DFT results

r²SCAN predicts that the Hf-Zr-Zn compound Hf3ZrZn8 [P3m1] has a 11 component of the elastic stiffness tensor in Voigt notation of 221 GPa, a 12 component of the elastic stiffness tensor in Voigt notation of 70.1 GPa, a 13 component of the elastic stiffness tensor in Voigt notation of 69.8 GPa, a 33 component of the elastic stiffness tensor in Voigt notation of 218 GPa, a 44 component of the elastic stiffness tensor in Voigt notation of 73.7 GPa and a 14 component of the elastic stiffness tensor in Voigt notation of -0.3 GPa. r²SCAN gives the Ca-Cu-Ga compound Ca5CuGa4 [P4/mmm] an intensity reflection coefficient at 450 nm of 49 %, an intensity reflection coefficient at 550 nm of 64 %, an intensity reflection coefficient at 633 nm of 69 % and an intensity reflection coefficient at 650 nm of 70 %. r2SCAN+rVV10 predicts that the Sr-Zn-Bi compound Sr2ZnBi2 [Cmc21] has a conduction-band effective mass along b of 0.073 m_0, a me* along c of 0.077 m_0 and an electron effective mass along the a axis of 0.092 m_0. r²SCAN predicts that Rh3Sc3Ge2As [P-62m] has a density of electronic states at εF of 0.39 per eV per atom.